DFT results

Compound  Symmetry  Functional  ΔHf [eV per atom]
LaScNiP2  P63mc  r²SCAN  -1.49
ordered Sb2S2.5Te0.5  C2/m  r²SCAN  -0.19